We ran r2SCAN on a N interstitial paired with a Ge atom occupying an Al lattice site in AlN and found that its E(2+/1+) - E_VBM is 0.84 eV, its E(1+/0) - E_VBM is 1.35 eV and its E(0/2-) - E_VBM is 3.90 eV.

We ran r2SCAN+rVV10 with HSE06 band edges on H in an interstitial position in Al2MgS4 [R-3m] and found that its E(1+/1-) - E_VBM is 1.40 eV and its E_CBM - E(1+/1-) is 1.58 eV.

When Cu on the Y site in CuY3GeSe7 [P6_3] is calculated with HSE06 (remark: further charges may be stable), the E(0/1-) - E_VBM is 0.13 eV, the E_CBM - E(0/1-) is 1.93 eV, the E(1-/2-) - E_VBM is 0.97 eV and the E_CBM - E(1-/2-) is 1.10 eV.

When a S atom occupying a P lattice site in alpha-CdP2 (position 4a, x/a = 0.01, y/b = 0.73, z/c = 0.15) is calculated with r2SCAN with HSE06 band edges, the E(1+/0) - E_VBM is 1.41 eV, the E_CBM - E(1+/0) is 0.70 eV, the E(0/1-) - E_VBM is 1.48 eV and the E_CBM - E(0/1-) is 0.63 eV.